DFT results

- Nd5Mg41 (No. 87): r2SCAN mean Bader basin volume (Nd) 28.6 Å³, mean Bader basin volume (Mg) 23.0 Å³
- P63/mmc NiSb(10-10) on P63/mmc Cr2AlC(0001): r2SCAN+rVV10 work of separation 2.80 J/m², shortest distance across 2.54 Å, contact potential -0.08 eV
- Y2MoSiO8 (No. 82): HSE06 calculated band gap 3.7 eV
- Ag2MgInTe4 (I-4): r2SCAN+rVV10 reflectance (450 nm) 22 %, reflectance (550 nm) 25 %, reflectance (633 nm) 19 %, reflectance (650 nm) 17 %
- Zr3Mn2Au (No. 123): r2SCAN plasma frequency 4.76 eV, rms Fermi velocity 4.92 ×10⁵ m/s, resistivity times mean free path 11.3 ×10⁻¹⁶ Ω m², lowest plasma frequency 4.29 eV, highest plasma frequency 4.97 eV, resistivity times mean free path along best axis 10.1 ×10⁻¹⁶ Ω m²
- PdSb2S4 (No. 14), electrons in the conduction band: HSE06 + spin-orbit coupling Seebeck coefficient at 900 K (doping 1e+18 per cm³) -753 μV/K, Seebeck coefficient at 900 K (doping 1e+19 per cm³) -557 μV/K, Seebeck coefficient at 900 K (doping 1e+20 per cm³) -359 μV/K, Seebeck coefficient at 900 K (doping 1e+21 per cm³) -165 μV/K
- Lu2NiSn6 (Cmmm): r2SCAN mean Bader basin volume (Lu) 16.7 Å³, mean Bader basin volume (Ni) 14.9 Å³, mean Bader basin volume (Sn) 27.0 Å³
- KAg2MnCl8 (P-1): r2SCAN+U+rVV10 shifted to the HSE06 gap calculated onset above band gap 0.22 eV, onset of direct absorption at 10 per μm 1.79 eV, efficiency of an ideal solar cell 0.5 μm thick by direct absorption 26.8 %
- CoSn2 (No. 140), Fe-for-Co substitution (FeCo), 1 out of 8: PBEsol density of states within about 0.4 eV of the Fermi level 0.619 states/eV per atom
- MgZnSe2 (P-6m2), +2% uniaxial strain along [0001]: LDA calculated band gap 0.0 eV
- In2MoO4(TeO3)2 (P21/c), Mo on Te's site, site 4e at 0.39 0.23 0.76: r2SCAN+rVV10 with HSE06 band edges unpaired electrons (charge +2) 0.00, unpaired electrons (charge +1) 1, unpaired electrons (charge 0) 2, unpaired electrons (charge -1) 3, unpaired electrons (charge -2) 0.00, unpaired electrons (charge -3) 1
- Li2ThBi2 (No. 164): PBEsol calculated smallest direct gap 0.910 eV